Calculated properties

calcium zinc arsenide Ca3Zn2As4 [C2/m, monoclinic] / DFT (r2SCAN) / shear modulus G: 34.6 GPa / elastic modulus (E): 86.3 GPa / Poisson's ratio: 0.25 / mass density: 4.57 g cm⁻³ / hydrostatic bulk modulus: 56.6 GPa / universal anisotropy index (5G_V/G_R + K_V/K_R − 6): 0.35
intermetallic MgPd4Pt [Cmmm, orthorhombic] / DFT (r2SCAN) / shear modulus G: 57.1 GPa / elastic modulus (E): 154 GPa / Poisson's ratio: 0.35 / mass density: 11.9 g cm⁻³ / hydrostatic bulk modulus: 171 GPa / universal anisotropy index (5G_V/G_R + K_V/K_R − 6): 1.0
intermetallic ScNi3Al2 [P6/mmm, hexagonal] / DFT (r2SCAN) / shear modulus G: 92.3 GPa / elastic modulus (E): 228 GPa / Poisson's ratio: 0.24 / mass density: 5.51 g cm⁻³ / hydrostatic bulk modulus: 144 GPa / universal anisotropy index (5G_V/G_R + K_V/K_R − 6): 0.04
intermetallic TaRu4Ga3 [I4/mmm, tetragonal] / DFT (r2SCAN) / shear modulus G: 119 GPa / elastic modulus (E): 306 GPa / Poisson's ratio: 0.29 / mass density: 11.8 g cm⁻³ / hydrostatic bulk modulus: 244 GPa / universal anisotropy index (5G_V/G_R + K_V/K_R − 6): 0.01
intermetallic La8NiSn2 [C2/m, monoclinic] / DFT (r2SCAN) / shear modulus G: 17.2 GPa / elastic modulus (E): 45.5 GPa / Poisson's ratio: 0.32 / mass density: 6.81 g cm⁻³ / hydrostatic bulk modulus: 42.2 GPa / universal anisotropy index (5G_V/G_R + K_V/K_R − 6): 0.22
CdLi2SiSe4 [P2_1, monoclinic] / r2SCAN+rVV10 / shear modulus G: 15 GPa / elastic modulus (E): 39 GPa
K2Cr3As3 [Amm2] / DFT (r2SCAN) / shear modulus G: 20.5 GPa / elastic modulus (E): 50.7 GPa / Poisson's ratio: 0.23 / mass density: 3.97 g cm⁻³ / hydrostatic bulk modulus: 30.7 GPa / universal anisotropy index (5G_V/G_R + K_V/K_R − 6): 1.1
GaIn3Fe3MnO12 [Cmcm, orthorhombic] / r2SCAN+U / shear modulus G: 77 GPa / elastic modulus (E): 203 GPa
Ag2CdI4 [I-42m] / r2SCAN+rVV10 / shear modulus G: 5 GPa / elastic modulus (E): 14 GPa
calcium rhodium carbide Ca2RhC2 [P-3m1, trigonal] / DFT (r2SCAN) / shear modulus G: 29.7 GPa / elastic modulus (E): 79.0 GPa / Poisson's ratio: 0.33 / mass density: 3.77 g cm⁻³ / hydrostatic bulk modulus: 68.2 GPa / universal anisotropy index (5G_V/G_R + K_V/K_R − 6): 6.8
intermetallic NbCoIrZn [F-43m, cubic] / DFT (r2SCAN) / shear modulus G: 76.1 GPa / elastic modulus (E): 205 GPa / Poisson's ratio: 0.34 / mass density: 12 g cm⁻³ / hydrostatic bulk modulus: 217 GPa / universal anisotropy index (5G_V/G_R + K_V/K_R − 6): 1.6
Sc4CSb2 [I4/mmm, tetragonal] / DFT (r2SCAN) / shear modulus G: 47 GPa / elastic modulus (E): 119 GPa
C34H30N2NiO12 [P-1, triclinic] / r2SCAN+rVV10 / shear modulus G: 11.8 GPa / elastic modulus (E): 30.4 GPa / Poisson's ratio: 0.29 / mass density: 1.58 g cm⁻³ / hydrostatic bulk modulus: 19.2 GPa / universal anisotropy index (5G_V/G_R + K_V/K_R − 6): 6.6
lanthanum manganese platinum silicide La2MnPt4Si3 [P-4m2, tetragonal] / DFT (r2SCAN) / shear modulus G: 46.5 GPa / elastic modulus (E): 126 GPa / Poisson's ratio: 0.35 / mass density: 10.7 g cm⁻³ / hydrostatic bulk modulus: 143 GPa / universal anisotropy index (5G_V/G_R + K_V/K_R − 6): 1.0
scandium zirconium nickel silicide Sc2ZrNi4Si4 [Immm, orthorhombic] / DFT (r2SCAN) / shear modulus G: 110 GPa / elastic modulus (E): 268 GPa / Poisson's ratio: 0.22 / mass density: 5.68 g cm⁻³ / hydrostatic bulk modulus: 161 GPa / universal anisotropy index (5G_V/G_R + K_V/K_R − 6): 0.04
intermetallic Ta5Nb4Pt [P4/mmm, tetragonal] / DFT (r2SCAN) / shear modulus G: 51.2 GPa / elastic modulus (E): 142 GPa / Poisson's ratio: 0.38 / mass density: 13.8 g cm⁻³ / hydrostatic bulk modulus: 202 GPa / universal anisotropy index (5G_V/G_R + K_V/K_R − 6): 0.10
lithium scandium oxide LiSc2O3 [Cmcm, orthorhombic] / DFT (r2SCAN) / shear modulus G: 115 GPa / elastic modulus (E): 281 GPa
mercury cadmium sulfide HgCd2S3 [Cmc2_1, orthorhombic] / r2SCAN+rVV10 / shear modulus G: 14.9 GPa / elastic modulus (E): 41.5 GPa / Poisson's ratio: 0.39 / mass density: 5.72 g cm⁻³ / hydrostatic bulk modulus: 62.4 GPa / universal anisotropy index (5G_V/G_R + K_V/K_R − 6): 0.23
TbIrGe [Pnma] / DFT (r2SCAN) / shear modulus G: 68.0 GPa / elastic modulus (E): 176 GPa / Poisson's ratio: 0.30 / mass density: 12.5 g cm⁻³ / hydrostatic bulk modulus: 145 GPa / universal anisotropy index (5G_V/G_R + K_V/K_R − 6): 0.41
CrBAsO [Pmc2_1, orthorhombic] / DFT (r2SCAN) / shear modulus G: 74.6 GPa / elastic modulus (E): 186 GPa / Poisson's ratio: 0.25 / mass density: 5.29 g cm⁻³ / hydrostatic bulk modulus: 119 GPa / universal anisotropy index (5G_V/G_R + K_V/K_R − 6): 0.73
intermetallic Ta4Zn3 [P6/mmm, hexagonal] / DFT (r2SCAN) / shear modulus G: 121 GPa / elastic modulus (E): 298 GPa / Poisson's ratio: 0.24 / mass density: 13.7 g cm⁻³ / hydrostatic bulk modulus: 188 GPa / universal anisotropy index (5G_V/G_R + K_V/K_R − 6): 0.18
Lu2O2S [P-3m1, trigonal] / DFT (r2SCAN) / shear modulus G: 76 GPa / elastic modulus (E): 193 GPa
calcium lead bismuth oxide CaPbBi2O8 [P2, monoclinic] / DFT (r2SCAN) / shear modulus G: 41 GPa / elastic modulus (E): 110 GPa
neodymium copper antimonide Nd3Cu3Sb4 [I-43d, cubic] / DFT (r2SCAN) / shear modulus G: 52.8 GPa / elastic modulus (E): 129 GPa / Poisson's ratio: 0.23 / mass density: 7.96 g cm⁻³ / hydrostatic bulk modulus: 78.6 GPa / universal anisotropy index (5G_V/G_R + K_V/K_R − 6): 0.00